Calculated properties

Task: estimate the PET-OMat-S (machine-learned potential) result for FeCo2Pt (C2/m, No. 12).
Answer: unit-cell volume (8 atoms) 102.1 Å³

Task: estimate the r2SCAN result for Ba2ScGaSe5 (Cmc2_1, No. 36).
Answer: unit-cell volume 1028 Å³ and number of atoms in the cell 36

Q: What does MACE-MPA-0+D3(BJ) (machine-learned potential) give for YScCu2O4 (P-3m1, No. 164)?
A: The unit-cell volume (8 atoms) is 113.1 Å³.

Task: estimate the PBEsol result for Ti8Pb (I4/mmm, No. 139).
Answer: unit-cell volume (18 atoms) 311.5 Å³

Q: What does HSE06 give for rhodochrosite (manganese(II) carbonate) (R-3c, No. 167)?
A: The unit-cell volume (hexagonal axes) is 311.1 Å³ and the number of atoms in the cell is 30.

Task: estimate the r²SCAN-L result for Li2SnSTe2 (P3m1, No. 156).
Answer: unit-cell volume (Z = 1) 143.2 Å³

Q: What does r2SCAN give for CoPd (P4/mmm, No. 123)?
A: The unit-cell volume (2 atoms) is 26.25 Å³.

Task: estimate the vdW-DF-C09 result for Ag2ClBr (P3m1, No. 156).
Answer: unit-cell volume (12 atoms) 334.9 Å³

Q: What does r²SCAN+rVV10 give for NbMo (Imma)?
A: The unit-cell volume is 132.0 Å³ and the number of formula units Z is 4.

Task: estimate the HSE06 result for BaCu2Al (R-3m, No. 166).
Answer: unit-cell volume (hexagonal axes, Z = 3) 282.8 Å³

Task: estimate the r²SCAN+rVV10 result for InGaTe3 (Cmc2_1, No. 36).
Answer: unit-cell volume (Z = 4) 643.6 Å³ and volume per atom 32.18 Å³

Task: estimate the LDA result for delta-tungsten mononitride.
Answer: unit-cell volume (Z = 1) 19.68 Å³